First-principles data

- Tb3CuSnS7 (space group P63), at 300 K: r2SCAN cubic forces at classical thermal displacements percent of harmonic 19, four phonon percent of heat carrying phonons scattering 10, tunnelling percent of conductivity 15
- AuPt₄Ba (space group P6̄m2, No. 187): PBEsol bulk modulus 161 GPa
- SrSi contact on 3C-SiC (001): r²SCAN with HSE06 band edges (remark: this method failed its lab check) electron barrier 0.37 eV, hole barrier 1.85 eV
- 3R-MoS₂, uniaxially strained by -1% along [11̄00]: rVV10 energy relative to the unstrained cell 1.196 meV/atom, uniaxial stress, positive in tension -1.934 GPa
- Ti6Al2N (space group P-3m1), (10-11) surface, ending in 2 Ti over TiAl: r2SCAN work function 3.7 eV
- Co3TeO8 (space group P63mc): r²SCAN+U bulk over shear modulus 1.65, longitudinal sound speed 6.81 km/s, transverse sound speed 3.94 km/s, mean sound speed 4.38 km/s, Debye temperature 601 K, minimum lattice thermal conductivity 1.7 W/(m K)
- BaBeSnO4 (space group Cm): SevenNet-0+D3(BJ) (machine-learned potential) lowest optical phonon at the zone centre (negative if imaginary) -44.13 cm⁻¹
- MgZnS2 (space group P-4m2), at 600 K: r2SCAN cubic forces at classical thermal displacements percent of harmonic 28, four phonon percent of heat carrying phonons scattering 18, tunnelling percent of conductivity 2
- amorphous HfSiAlOx (Hf:Si:Al = 67:27:6): r²SCAN+rVV10 (remark: a learned potential made the glass; this method failed its lab check; its conductivities tend to be low) Allen-Feldman thermal conductivity (600 K) 0.850 W/(m K)
- InNi₂₁B₂₀ (space group Pm3̄m, No. 221): r2SCAN bulk modulus 229 GPa
- Eu₂SI₂ (space group R3̄m, No. 166): r²SCAN+rVV10 field gradient Vzz (Eu) 0.33 ×10²¹ V/m², field gradient's asymmetry (Eu) 0.00, quadrupole coupling size (Eu) 7.27 MHz, highest NQR line (Eu) 2.18 MHz, field gradient Vzz (S) -1.16 ×10²¹ V/m², field gradient's asymmetry (S) 0.00
- rhombohedral DyOF: r2SCAN (remark: 4f levels left out) calculated band gap 5.5 eV